orthorhombic AuIr5Y6 (space group Cmmm) by r²SCAN → energy above hull 13 meV/atom, cohesive energy 6.18 eV/atom, states at Fermi level 0.44 per eV per atom, unenhanced Sommerfeld coefficient 12.4 mJ/(mol K²), density 11.45 g/cm³, formation energy with spin-orbit coupling -0.848 eV/atom
monoclinic Zr2CN (space group C2/c) by r²SCAN → energy above hull 0.0 meV/atom, cohesive energy 7.48 eV/atom, states at Fermi level 0.22 per eV per atom, unenhanced Sommerfeld coefficient 2.04 mJ/(mol K²), density 6.88 g/cm³